We ran r2SCAN meta-GGA on In₄BiSb₃S₁₂ in Pm, monoclinic and found that its static permittivity is 26.
We ran r2SCAN meta-GGA on CuAuSi₂ in P2/m, monoclinic and found that its resistivity times mean free path along worst axis is 34.1 ×10⁻¹⁶ Ω m².
When interstitial Ge (Geᵢ) in Ca₅Ge₃O₁₁ in P-1, triclinic is calculated with HSE06 hybrid DFT (remark: further charges may be stable), the transition level above valence band (+4/+2) is 1.74 eV, the transition level below conduction band (+4/+2) is 3.45 eV, the transition level above valence band (+2/0) is 3.27 eV and the transition level below conduction band (+2/0) is 1.92 eV.
When Cs₂KHTe in P4/mmm, tetragonal is calculated with r²SCAN+rVV10, the mean electron mass is 0.46 m_e.
When Cd₂SbAsS₄Br₂ in Cm, monoclinic is calculated with r2SCAN meta-GGA, the density is 4.753 g/cm³, the mean distance to the nearest neighbour is 2.535 Å, the lattice constant a is 13.08 Å, the lattice constant b is 3.859 Å, the lattice constant c is 9.825 Å and the β of the conventional cell is 91.86 °.
We ran r2SCAN meta-GGA on Hf₄GaP in I422, tetragonal and found that its states at Fermi level with spin-orbit coupling is 0.39 per eV per atom.
When Pd₃Sn₂As in Cmc2₁, orthorhombic is calculated with r2SCAN meta-GGA, the resistivity times mean free path along worst axis is 23.5 ×10⁻¹⁶ Ω m².
When YZn₅Ga₂ in Immm, orthorhombic is calculated with r2SCAN meta-GGA, the absorption of a small sphere in water (400 to 700 nm) is 10 μm²/μm³ and the absorption of a small sphere in water (700 to 1350 nm) is 4.1 μm²/μm³.
We ran r2SCAN meta-GGA on ZrVMo in Imma, orthorhombic and found that its shear modulus is 44.9 GPa, its Young's modulus is 123 GPa, its Poisson ratio is 0.38, its density is 7.59 g/cm³, its hydrostatic bulk modulus is 165 GPa and its universal anisotropy index is 0.16.
We ran r2SCAN meta-GGA on a self-trapped electron polaron in Ba₃Ti₂O₇ in Fmm2, orthorhombic and found that its trapping energy is 0.24 eV, its level below conduction band is 0.99 eV and its distortion energy is 0.75 eV.
We ran r²SCAN with HSE06 band edges on Ge on B's site in Ca3(BO3)2 in R-3c (remark: further charges may be stable) and found that its zero phonon line (electron capture at charge 0) is 3.55 eV, its relaxation energy (electron capture at charge 0) is 1.34 eV, its mean phonon energy (electron capture at charge 0) is 76 meV, its lower bound on the Huang Rhys factor (electron capture at charge 0) is 17.7, its classical barrier to nonradiative capture (electron capture at charge 0) is 0.91 eV and its emission peak if radiative (electron capture at charge 0) is 2.21 eV.
We ran r2SCAN meta-GGA on potassium diuranate in P2₁/c, monoclinic and found that its electron density of states mass is 10 m_e, its effective density of conduction states at 300 K is 8.2e+20 per cm³, its distance to the next conduction band is 0.00 eV, its hole mass is 3.3 m_e, its hole density of states mass is 3.4 m_e and its effective density of valence states at 300 K is 1.5e+20 per cm³.
When Ba₂Ca₂P₂Se in I4/mmm, tetragonal is calculated with r²SCAN+rVV10, the distance to the next valence band is 0.19 eV.
When MnP-type PtGe in Pnma is calculated with r2SCAN meta-GGA, the width of the hyperbolic range of photon energy is 0.00 eV, the chroma C* is 3, the lightness L* is 77, the redness a* is -2, the yellowness b* is -3 and the least plasma energy over polarisations is 4.21 eV.
When SrMgLaIn in P4mm, tetragonal is calculated with r2SCAN meta-GGA, the density of states within about 0.2 eV of the Fermi level is 0.702 states/eV per atom and the mean Fermi velocity is 3.275 10⁵ m/s.
We ran r²SCAN+rVV10 shifted to the HSE06 gap on C₁₂H₂₂N₂O₂S₂ in P-1, triclinic and found that its refractive index at 589 nm (at 6° from b) is 1.64, its refractive index at 589 nm (at 32° from a) is 1.72 and its refractive index at 589 nm (at 28° from c) is 1.77.